Calculated properties

The (110) surface of BaPtAs2 (space group Cmcm) (ending in Ba over As) was studied in r²SCAN, where its specific surface energy equals 0.68 J m⁻².